{"compound": "xenotime-type holmium arsenate", "method": "r²SCAN shifted to the HSE06 gap", "static refractive index n(0)": 1.79, "electronic dielectric constant": 3.21, "index of refraction at 589 nm": 1.81, "long-wavelength birefringence": 0.092, "optical birefringence at 589 nm": 0.095, "Abbe number": 59}
{"compound": "orthorhombic gadolinium aluminate", "system": "(001) face", "method": "r2SCAN", "surface energy [J m-2]": 1.75}
{"compound": "BaPdS2", "space_group": "#63", "system": "Co substituting for Pd (Co_Pd), growth conditions giving the lowest defect formation energy", "method": "r²SCAN+rVV10 with HSE06 band edges", "remark": "further charges may be stable", "charge-state +1 formation energy (E_F at the VB maximum) [eV]": -0.39, "charge-state 0 formation energy (E_F at the VB maximum) [eV]": 0.22, "charge-state -1 formation energy (E_F at the VB maximum) [eV]": 2.17}
{"compound": "BeW6O12", "space_group": "#146", "system": "temperature: 300", "method": "Boltzmann equation in r²SCAN", "mean κ_lat at T = 300 K obtained by solving the phonon Boltzmann equation with r2SCAN force constants [W/(m K)]": 17.72, "lowest directional κ_L at 300 K (r2SCAN, phonon BTE) [W/(m K)]": 16.85, "max-to-min anisotropy ratio of the phonon thermal conductivity at 300 K from r²SCAN BTE calculations": 1.15, "mean fractional phonon linewidth at T = 300 K from r²SCAN Boltzmann transport calculations [%]": 0.92, "Wigner coherence term as a fraction of the total lattice thermal conductivity at 300 K (r2SCAN, Boltzmann transport) [%]": 0.96}
{"compound": "R-3m Pt3Te4(0001) on R-3m RbTbSe2(10-14)", "method": "r²SCAN+rVV10", "shortest interfacial contact distance [Å]": 3.25, "interfacial dipole energy [eV]": 0.71}
{"compound": "RbMnP2O7", "space_group": "#14", "method": "r²SCAN+U", "magnetic moment per atom [Bohr magnetons per atom]": 0.00}
{"compound": "Rh2AsTe", "space_group": "#99", "method": "r²SCAN+rVV10", "theoretical energy gap including spin-orbit interaction [eV]": 0.00}
{"compound": "K2NaHgF6", "space_group": "#14", "method": "r2SCAN", "average Bader volume of K [Å^3]": 19.4, "average Bader volume of Na [Å^3]": 7.8, "average Bader volume of Hg [Å^3]": 15.6, "average Bader volume of F [Å^3]": 16.4}
{"compound": "non-crystalline TiO2–Nb2O5–Sc2O3–ZrO2 (60 mol% TiO2, 26.7 mol% Nb2O5, 6.7 mol% Sc2O3, 6.7 mol% ZrO2)", "method": "r²SCAN+rVV10", "remark": "a learned potential made the glass; this method failed its lab check; its conductivities tend to be low", "AF thermal conductivity at 100 K [W/(m K)]": 0.465, "AF thermal conductivity at 150 K [W/(m K)]": 0.661, "AF thermal conductivity at 200 K [W/(m K)]": 0.802, "AF thermal conductivity at 250 K [W/(m K)]": 0.903, "AF thermal conductivity at 400 K [W/(m K)]": 1.07, "AF thermal conductivity at 500 K [W/(m K)]": 1.13}
{"compound": "ThCr2Si2-type RbCo2Se2", "space_group": "#139", "method": "r2SCAN", "formation energy per atom [eV per atom]": -0.60}
{"compound": "CrCoAs", "space_group": "#189", "method": "r2SCAN", "chromium electric field gradient (V_zz) [×10²¹ V/m²]": -1.27, "quadrupole asymmetry parameter for chromium": 0.47, "unsigned quadrupole coupling constant (QCC) of Cr [MHz]": 4.60, "highest Cr NQR frequency [MHz]": 2.38, "cobalt electric field gradient (V_zz) [×10²¹ V/m²]": -1.61, "quadrupole asymmetry parameter for cobalt": 0.46}
{"compound": "Nb12PtIn3", "space_group": "#47", "method": "r2SCAN", "real part of the relative permittivity at 633 nm": -6.0, "ε_2 at 633 nm": 32}
{"compound": "ordered Ba0.5Sr0.5Cu", "space_group": "#187", "method": "r²SCAN+rVV10", "hyperbolic bandwidth [eV]": 0.00, "mean imaginary dielectric constant ε₂ due to interband transitions at wavelengths of 800 to 2500 nm": 29}
{"compound": "FeRh3Ga2", "space_group": "#164", "method": "r2SCAN", "shear modulus [GPa]": 70.7, "elastic modulus (E) [GPa]": 191, "Poisson's ratio ν": 0.35, "D_calc [g/cm^3]": 10.4, "bulk modulus under hydrostatic loading [GPa]": 216, "A_U": 1.3}
{"compound": "SrLaGe", "space_group": "Pnma", "method": "r2SCAN", "ω_p [eV]": 1.01, "√⟨v_F²⟩ [×10⁵ m/s]": 2.41, "product of electrical resistivity ρ and carrier mean free path λ [×10⁻¹⁶ Ω m²]": 125, "ω_p,min [eV]": 0.82, "maximum plasma energy ħω_p [eV]": 1.11, "ρ_0λ along the best axis [×10⁻¹⁶ Ω m²]": 106}
{"compound": "MnRh5In4", "space_group": "#123", "system": "(110) face, t_film = 8.9 Å", "method": "HSE03", "theoretical VBM–CBM gap [eV]": 0.00}
{"compound": "UOCl4", "space_group": "#87", "method": "r²SCAN+rVV10", "elastic constant C11 [GPa]": 14.6, "elastic constant C12 [GPa]": 9.6, "elastic constant C13 [GPa]": 7.9, "elastic constant C33 [GPa]": 201, "elastic constant C44 [GPa]": 9.9, "elastic constant C66 [GPa]": 9.8}
{"compound": "EuAl", "space_group": "#59", "method": "r2SCAN", "formation energy per atom [eV per atom]": -0.36}
{"compound": "YMnAl", "space_group": "#62", "method": "r2SCAN", "aluminum electric field gradient (V_zz) [×10²¹ V/m²]": 1.07, "quadrupole asymmetry parameter for aluminum": 0.71, "unsigned quadrupole coupling constant (QCC) of Al [MHz]": 3.79, "highest Al NQR frequency [MHz]": 1.05}
{"compound": "Cu2NiSiO5", "space_group": "C2/m", "method": "r²SCAN+U", "electron effective mass at 10° from the a axis [m_0]": 10, "electron effective mass at 10° from the normal to the ab plane [m_0]": 13, "electron effective mass m_e* along the b direction [m_0]": 35}
{"compound": "MgPb4Se2Te3", "space_group": "#160", "method": "MS2", "remark": "doubtful: it includes the strain energy of another functional's geometry", "formation energy per atom [eV per atom]": -0.33}
{"compound": "Li2MoO3(TeO3)", "space_group": "P21/c", "method": "r2SCAN", "pressure coefficient of the band gap dE_g/dP [meV/GPa]": -24.3, "theoretical volume deformation potential of the band gap a_V [eV]": 1.29, "bulk modulus under hydrostatic loading [GPa]": 53.3}
{"compound": "zinc selenide (ZnSe)", "method": "LAK", "lattice constant a [Å]": 5.749, "experiment": "a = 5.669 Å (cubic)"}
{"compound": "SmCoB5O10", "space_group": "#14", "method": "r²SCAN+U", "nearest-neighbour bond length d(B–O) [Å]": 1.34, "nearest-neighbour bond length d(Co–O) [Å]": 2.06, "nearest-neighbour bond length d(Sm–O) [Å]": 2.32}